Computed values

S8 Ti3 Zr1 [#166]
functional: WC
unit cell volume (hexagonal axes): 709.6 Å³
number of atoms in the cell: 36
volume per atom: 19.71 Å³

Au1 Bi2 Li2 [#141]
functional: r2SCAN+rVV10
unit cell volume: 479.6 Å³
number of atoms in the cell: 20

Mo1 O2 Rb1 [#166]
functional: r2SCAN+U
unit cell volume (hexagonal axes, 12 atoms): 177.5 Å³
volume per atom: 14.79 Å³

Fe1 Ni2 O4 [#227]
functional: GGA-PBEsol
remark: doubtful
unit cell volume: 509.8 Å³
number of atoms in the cell: 56
volume per atom: 9.104 Å³

Mg2Pt2ZnIn [P-4m2]
functional: HISS
unit cell volume: 119.7 Å³
number of atoms in the cell: 6

N4 Na1 Ta1 W1 [#2]
functional: r2SCAN+rVV10
unit cell volume (28 atoms): 368.8 Å³

C2 U1 Zr1 [#166]
functional: r²SCAN
unit cell volume (hexagonal axes, 12 atoms): 171.7 Å³
volume per atom: 14.31 Å³

Mo1 Nb2 Zr1 [#123]
functional: MACE-MPA-0 (machine-learned potential)
unit cell volume (Z = 1): 74.24 Å³
volume per atom: 18.56 Å³

Al1 Zr5 [#65]
functional: SOGGA11
unit cell volume: 265.4 Å³
number of atoms in the cell: 12

Co1 Hf1 Mn1 Ti1 [#99]
functional: OFR2
unit cell volume (Z = 1): 55.58 Å³

HfTiSn2O6 [R3m]
functional: r²SCAN
unit cell volume (hexagonal axes): 402.9 Å³
number of formula units Z: 3

Ge1 In1 Sb2 [#166]
functional: GGA-PBEsol
unit cell volume (hexagonal axes): 306.0 Å³
number of formula units Z: 3

Al8 As3 P5 [#6]
functional: SevenNet-0+D3(BJ) (machine-learned potential)
unit cell volume: 338.7 Å³
number of atoms in the cell: 16

Ir1 O3 Ti1 [#146]
functional: GGA-PBE
unit cell volume (hexagonal axes): 328.8 Å³
number of formula units Z: 6
volume per atom: 10.96 Å³

ThCr2Si2-type BaPd2As2
functional: r²SCAN
unit cell volume (10 atoms): 212.7 Å³

Cl3 In1 Mn1 [#221]
functional: r2SCAN+U
unit cell volume (5 atoms): 127.0 Å³

H3 I1 S1 [#160]
functional: HSE06+D3
unit cell volume (hexagonal axes, Z = 3): 280.3 Å³

Mg1 Mo4 O8 Zn1 [#216]
functional: r2SCAN+U
unit cell volume (56 atoms): 675.4 Å³
volume per atom: 12.06 Å³

wurtzite AlN [#186]
functional: GGA-PBEsol
unit cell volume (4 atoms): 41.84 Å³

Br8 Na2 Pu1 Tl1 [#10]
functional: r2SCAN+rVV10
unit cell volume (Z = 1): 380.9 Å³

CaMg12 [I4/mmm]
functional: r2SCAN+rVV10
unit cell volume: 629.2 Å³
number of atoms in the cell: 26

ZrFe5 [P6/mmm]
functional: r²SCAN
unit cell volume: 83.28 Å³
number of atoms in the cell: 6

elpasolite K2NaAlF6
functional: GGA-PBE
unit cell volume (Z = 4): 563.0 Å³

Fe6Co2PtNi [P4mm]
functional: MACE-MPA-0 (machine-learned potential)
unit cell volume (Z = 1): 122.2 Å³